Simulation summary

Formula  Symmetry  Method  Result
CsKLiBi  R3m  r2SCAN+rVV10  minimum Li–Bi interatomic distance 3.09 Å; minimum K–Li interatomic distance 3.51 Å; minimum Cs–Bi interatomic distance 3.89 Å
monoclinic Al3GaCa3  C2/m  r2SCAN  smallest aluminum–aluminum separation d_min 2.62 Å; minimum Ga–Al interatomic distance 2.64 Å; minimum Ca–Al interatomic distance 3.15 Å
monoclinic Tm2PrRb3Te6  C2/m  r2SCAN+rVV10  minimum Tm–Te interatomic distance 3.07 Å; minimum Pr–Te interatomic distance 3.19 Å; minimum Rb–Te interatomic distance 3.55 Å
tetragonal Au2Cs3Br7  I4/mmm  r2SCAN+rVV10  minimum Au–Br interatomic distance 2.65 Å; minimum Cs–Br interatomic distance 3.58 Å
tetragonal Pd4La2Si3P  P4mm  r2SCAN  minimum Si–P interatomic distance 2.33 Å; smallest silicon–silicon separation d_min 2.40 Å; minimum Pd–Si interatomic distance 2.46 Å; minimum La–P interatomic distance 3.19 Å; minimum La–Si interatomic distance 3.23 Å
rhombohedral BaNi3C4O12  R32  r2SCAN+U  minimum C–O interatomic distance 1.27 Å; minimum Ni–O interatomic distance 2.00 Å; minimum Ba–O interatomic distance 2.58 Å
monoclinic Zn2BaK2Se4  C2/m  r2SCAN+rVV10  minimum Zn–Se interatomic distance 2.39 Å; minimum Ba–Se interatomic distance 3.20 Å; minimum K–Se interatomic distance 3.37 Å
monoclinic AgAsS2  P21  r2SCAN  minimum As–S interatomic distance 2.23 Å; minimum Ag–S interatomic distance 2.54 Å
C26H30Cl2F2N4O2Pd  P-1  r2SCAN+rVV10  minimum N–Pd interatomic distance 2.03 Å; minimum Pd–Cl interatomic distance 2.31 Å
monoclinic CdRbPO4  P21/m  r2SCAN  minimum P–O interatomic distance 1.54 Å; minimum Cd–O interatomic distance 2.29 Å; minimum Rb–O interatomic distance 2.79 Å
monoclinic TiMn2S6  C2/m  r2SCAN+rVV10  minimum Mn–S interatomic distance 2.33 Å; minimum Ti–S interatomic distance 2.41 Å
CsRbAu2O2  Amm2  r2SCAN+rVV10  minimum Au–O interatomic distance 2.02 Å; minimum Cs–O interatomic distance 2.89 Å; minimum Rb–O interatomic distance 2.89 Å
Ti3PdC  I4/mcm  r2SCAN  minimum Ti–C interatomic distance 2.10 Å; minimum Ti–Pd interatomic distance 2.64 Å
triclinic C12H12CdN4O5S  P-1  r2SCAN+rVV10  minimum C–S interatomic distance 1.72 Å; minimum Cd–N interatomic distance 2.27 Å
monoclinic Zn2LiCsBr6  C2/c  r2SCAN+rVV10  minimum Zn–Br interatomic distance 2.33 Å; minimum Li–Br interatomic distance 2.48 Å; minimum Cs–Br interatomic distance 3.67 Å
NiRhAuSn  F-43m  r2SCAN  minimum Ni–Au interatomic distance 2.71 Å; minimum Ni–Sn interatomic distance 2.71 Å; minimum Rh–Au interatomic distance 2.71 Å